compound, symmetry, method, cell volume per atom [Å3/atom]
Ta2AlC MAX phase, P63/mmc, r2SCAN+SOC, 14.2
RbNpCl4, C2/c, r2SCAN+rVV10, 31.1
MgP2O6, C2/m, optB88-vdW, 11.2
Th5Pb3, "P6_3/mcm, No. 193", r²SCAN, 32.2